Crystal, Space group, System, Functional, Remark, Net moment [μB/atom]
Ni2PdSe2, I4/mmm, -, r2SCAN, -, 0.00
Mn2TiS4, Cm, "(001) biaxial strain, ε = -0.8%", WC, -, 1.25
Rh4AsTe3, Pmm2, -, r2SCAN, -, 0.00
full-Heusler Ru2MnGe, -, -, PBE, in its own antiferromagnetic order, 0.00